Calculated properties

crystal; symmetry; system; theory; frequency below which heat is carried in 100 nm grains (50%) [cm-1]; frequency below which heat is carried in 100 nm grains (90%) [cm-1]
cesium lanthanum zinc telluride (CsLaZnTe3); Cmcm, #63; at T = 300 K; r²SCAN+rVV10; 33; 108
MnRh2Se4; Fd-3m; at 600 K; r2SCAN; 59; 151